Calculated properties

ordered Sr0.25Ca0.75F2 (Pm-3m, cubic) | r²SCAN | average phonon frequency of the Sr atoms: 163 cm-1 | average phonon frequency of the Ca atoms: 221 cm-1 | average phonon frequency of the F atoms: 266 cm-1
LaAg2Zn2, (100)-cut slab, ~8 Å thick, indexed on the ordered crystal's axes | GGA-PBEsol | density of states within about 0.2 eV of the Fermi energy: 0.615 states/eV per atom
BaBe2O3 (Cmcm) | r²SCAN | ρ: 4.13 g/cc | formation energy with respect to competing phases: 101 meV atom⁻¹ | cohesive energy (E_coh): 5.85 eV atom⁻¹
Sr3Ca3SnS8 (R-3m, rhombohedral) | r2SCAN+rVV10 shifted to the HSE06 gap | calculated absorption threshold measured from the band-gap energy: 0.09 eV | lowest photon energy with direct absorption coefficient α_dir ≥ 10 μm⁻¹: 3.58 eV | optical absorption coefficient for vertical transitions at a wavelength of 589 nm: 0.34 per μm | ideal solar conversion efficiency of a 0.5 micron thick PV cell without phonon-assisted absorption: 16.2 %
BaSc2O4 (Pnma, orthorhombic) | r²SCAN | C44: 75.1 GPa | C55: 81.3 GPa | C66: 72.1 GPa
Y3AgSiSe7 (R3, rhombohedral) | r2SCAN+rVV10 | minimum eigenvalue of the hole effective-mass tensor: 1.14 m_e | highest hole effective mass in any crystal direction: 1.27 m_e | magnitude of the exchange splitting of the valence band edge: 0.00 eV | energy separation to the next band at the valence band maximum: 0.48 eV
YScRuO6 (P-31c, trigonal), 99Ru Mössbauer spectrum | r²SCAN | Ru Mössbauer shift δ (w.r.t. Ru metal): 0.29 mm/s | nuclear quadrupole coupling constant of ruthenium: 0.42 mm/s | main component Vzz of the EFG tensor at Ru: 5.44 ×10²¹ V/m² | electric field gradient asymmetry η at the ruthenium nucleus: 0.00
GaGeBr (Cmcm, orthorhombic) | r2SCAN+rVV10 shifted to the HSE06 gap | calculated absorption threshold measured from the band-gap energy: 0.03 eV | lowest photon energy with direct absorption coefficient α_dir ≥ 10 μm⁻¹: 2.04 eV | ideal solar conversion efficiency of a 0.5 micron thick PV cell without phonon-assisted absorption: 28.8 %